Formula & Symmetry & System & Functional & Seebeck coefficient with 10¹⁹ electrons per cm³ at 300 K from the bands alone [μV/K] & Seebeck coefficient with 10¹⁹ holes per cm³ at 300 K from the bands alone [μV/K] \\
\hline
ordered AuBr$_{0.5}$Cl$_{0.5}$ & P4$_2$cm & temperature: 300, doping: 19 & a constant relaxation time in r²SCAN & -291 & 436 \\